Computed values

Q: What does r²SCAN give for Pb2(SeO4)F2 [C2/c]?
A: The crystallographic density Dx is 7.24 g cm⁻³, the energy relative to the most stable decomposition products is -6 meV/atom and the E_coh is 3.92 eV/atom.

Task: estimate the r²SCAN result for Zr3H2 [Immm].
Answer: crystallographic density Dx 5.99 g cm⁻³ and DOS at the Fermi level 0.803 per eV per atom

Q: What does r²SCAN give for CuHS [P213]?
A: The crystallographic density Dx is 3.40 g cm⁻³, the energy relative to the most stable decomposition products is 3 meV/atom and the E_coh is 3.26 eV/atom.

Task: estimate the r²SCAN+rVV10 result for Sc2TiB5C [Amm2].
Answer: crystallographic density Dx 4.12 g cm⁻³, E_coh 6.76 eV/atom and DOS at the Fermi level 0.179 per eV per atom